| formula | space group | system | functional | remark | result |
|---|---|---|---|---|---|
| NiPt<sub>4</sub> | No. 87 | - | r2SCAN | - | cell volume per atom 14.5 Å3/atom |
| amorphous Si10As5Te50S35 | - | - | r²SCAN+rVV10 | a learned potential made the glass; the alloy has partly unmixed; its conductivities tend to be high | Cahill-Pohl lower limit to the thermal conductivity at 300 K 0.25 W/(m K); Cahill-Pohl minimum thermal conductivity at high temperature 0.25 W/(m K); longitudinal sound velocity v<sub>l</sub> 2.20 km s⁻¹; transverse sound velocity 1.17 km s⁻¹ |
| amorphous Ta2O5 | - | N on O's site, mean over sites | HSE06 | this method failed its lab check; a learned potential made the glass | Hubbard correlation energy U_eff of the center with charge 0 -0.48 eV |
| C6H10Cl4N4Ni | P-1 | - | PET-OMat-S+D3(BJ) (machine-learned potential) | - | cell volume per atom 12.1 Å3/atom |
| Fe<sub>2</sub>RhPd | No. 139 | - | r2SCAN | - | volumetric mass density 9.81 g/cm3; energy above the convex hull of competing phases 83 meV per atom; cohesive energy per atom 4.83 eV atom⁻¹; DOS(E<sub>F</sub>) 0.80 per eV per atom |
| Ta<sub>5</sub>S<sub>8</sub> | No. 194 | - | r2SCAN | - | bulk modulus B 104 GPa |
| Y<sub>2</sub>AgO<sub>2</sub> | No. 139 | - | r2SCAN | - | stiffness matrix element C<sub>11</sub> 154 GPa; stiffness matrix element C<sub>12</sub> 72.5 GPa; stiffness matrix element C<sub>13</sub> 44.4 GPa; stiffness matrix element C<sub>33</sub> 128 GPa; stiffness matrix element C<sub>44</sub> 18.9 GPa; stiffness matrix element C<sub>66</sub> 82.6 GPa |
| Sc<sub>4</sub>Se<sub>2</sub>S | No. 65 | - | r2SCAN | - | stiffness matrix element C<sub>44</sub> 31.3 GPa; stiffness matrix element C<sub>55</sub> 73.4 GPa; stiffness matrix element C<sub>66</sub> 31.0 GPa |
| Ca(AsF<sub>6</sub>)F | No. 2 | - | r2SCAN | - | splitting of the top two valence bands 0.06 eV |
| SnZrI<sub>6</sub> | No. 148 | - | PET-OMAD-S (machine-learned potential) | - | formation energy per atom -0.90 eV atom⁻¹ |
| ZnNiSe<sub>2</sub> | No. 25 | - | r2SCAN | - | volumetric mass density 5.42 g/cm3; energy above the convex hull of competing phases 109 meV per atom; cohesive energy per atom 3.28 eV atom⁻¹ |
| inverse Heusler Mn2RhGa | F-43m | - | r2SCAN | - | intensity reflection coefficient at 450 nm 46 %; intensity reflection coefficient at 550 nm 42 %; intensity reflection coefficient at 633 nm 46 %; intensity reflection coefficient at 650 nm 47 % |
| Zr<sub>5</sub>AlSn<sub>2</sub> (111) surface | No. 140 | - | PBEsol | - | E<sub>vac</sub> − E<sub>F</sub> 3.97 eV |
| NiTi<sub>2</sub>(PO<sub>4</sub>)<sub>3</sub> | No. 167 | - | r²SCAN+U | - | V<sub>zz</sub>(Ni) 0.071 ×10²¹ V/m²; (V<sub>xx</sub> − V<sub>yy</sub>)/V<sub>zz</sub> at the Ni site 0.00; Ni NQCC (absolute value) 0.278 MHz; maximum nickel nuclear quadrupole resonance (NQR) frequency 0.139 MHz; V<sub>zz</sub>(Ti) -4.32 ×10²¹ V/m²; (V<sub>xx</sub> − V<sub>yy</sub>)/V<sub>zz</sub> at the Ti site 0.00 |
| Pb2Mn2CrO9 | P-1 | - | r²SCAN+U | - | stiffness matrix element C<sub>11</sub> 187 GPa; stiffness matrix element C<sub>12</sub> 59.7 GPa; stiffness matrix element C<sub>13</sub> 51.2 GPa; stiffness matrix element C<sub>22</sub> 161 GPa; stiffness matrix element C<sub>23</sub> 31.1 GPa; stiffness matrix element C<sub>33</sub> 66.4 GPa |
| AuSn<sub>4</sub>Sb<sub>2</sub> | No. 12 | - | r²SCAN+rVV10 | - | resistivity–mean free path product along the worst axis 34.8 ×10⁻¹⁶ Ω m² |
| MnTiSe<sub>4</sub> | No. 10 | - | r²SCAN+U+rVV10 | - | bulk modulus B 36 GPa |
| Nb<sub>2</sub>NiRuSn<sub>2</sub> | No. 122 | p-type transport | r²SCAN with spin–orbit coupling | The undoped crystal's own electrons and holes change the coefficient by 10 μV/K or more up to 10¹⁹ per cm³ at 600 K and up to 10²⁰ at 900 K, and the second set's often at heavier doping and lower temperature too. Those values, of which some even have their sign reversed, hang on the gap, and on giving electrons and holes the same relaxation time. HSE06 gives these bands a gap of 0.58 eV | Seebeck coefficient at 600 K and a carrier concentration of 1e+18 cm⁻³ 109 μV K⁻¹; Seebeck coefficient at 600 K and a carrier concentration of 1e+19 cm⁻³ 324 μV K⁻¹; Seebeck coefficient at 600 K and a carrier concentration of 1e+20 cm⁻³ 205 μV K⁻¹; Seebeck coefficient at 600 K and a carrier concentration of 1e+21 cm⁻³ 154 μV K⁻¹ |
| ZnInAlTe4 | I-4 | (110) surface | r2SCAN | may be polar | E<sub>surf</sub> 0.45 J m-2 |
| CuHf2S4 | Fd-3m | - | r2SCAN | - | shear modulus G 37.1 GPa; modulus of elasticity 98.8 GPa; transverse contraction ratio 0.33; volumetric mass density 6.63 g/cm3; K 98.6 GPa; universal anisotropy factor A<sub>U</sub> 0.04 |
| Sn<sub>2</sub>Ge<sub>2</sub>PAs<sub>3</sub> | No. 5 | - | PBEsol | - | minimum optical phonon frequency ω<sub>min</sub> at the Γ point (imaginary modes negative) 17.49 cm⁻¹ |
| melt-quenched amorphous Te-As-Sb (20 at.% As and 11 at.% Sb, balance Te) | - | - | r²SCAN with HSE06's shift | a learned potential made the glass; this method failed a lab check: Tauc gap, between like materials | computed optical band gap (Tauc) 0.589 eV |
| Te<sub>2</sub>AsPCl<sub>2</sub> | No. 8 | - | HSE06+D3(BJ) | - | formation energy per atom -0.25 eV atom⁻¹ |
| Hf<sub>3</sub>Zr<sub>4</sub>TaN<sub>8</sub> | No. 166 | - | r2SCAN | - | DOS(E<sub>F</sub>) 0.33 per eV per atom |
| Ag<sub>3</sub>PO<sub>4</sub> (221) surface | No. 218 | - | r2SCAN | may be polar | E<sub>surf</sub> 0.60 J m-2 |
| TiMnFe<sub>4</sub> | No. 156 | - | r2SCAN | - | formation energy per atom -0.01 eV atom⁻¹ |
| CdInAlCl<sub>6</sub> | No. 149 | - | r²SCAN+rVV10 | - | in-plane electron effective mass m*<sub>ab</sub> 0.61 m₀; electron effective mass along c 0.82 m₀ |
| Ag3CmS3 | R-3 | - | r2SCAN | - | distance to the convex hull 22 meV per atom; cohesive energy per atom 3.91 eV atom⁻¹; volumetric mass density 7.17 g/cm3; total magnetic moment 0.00 μB per formula unit; ΔH<sub>f</sub> (incl. SOC) -0.859 eV atom⁻¹ |
| AcZrSbO<sub>6</sub> | No. 163 | - | r2SCAN | - | distance to the convex hull 35 meV per atom; cohesive energy per atom 6.14 eV atom⁻¹; volumetric mass density 6.51 g/cm3; ΔH<sub>f</sub> (incl. SOC) -2.937 eV atom⁻¹ |
| CaCuGa<sub>6</sub> | No. 123 | - | r2SCAN | - | bulk modulus B 72 GPa |
| BaSr<sub>3</sub>Ga<sub>2</sub> | No. 26 | - | r2SCAN | - | n(Ba 5p) per atom summed over filled states 6.0; occupied Ba 5p band center relative to the Fermi level -14.17 eV; n(Ga 4s) per atom summed over filled states 1.7; occupied Ga 4s band center relative to the Fermi level -5.49 eV; n(Ga 4p) per atom summed over filled states 3.3; occupied Ga 4p band center relative to the Fermi level -0.81 eV |
| MgLaCuZn | No. 216 | - | N12-SX | - | density of states within about 0.2 eV of the Fermi energy 0.379 states/eV per atom; average Fermi velocity 5.164 10⁵ m/s |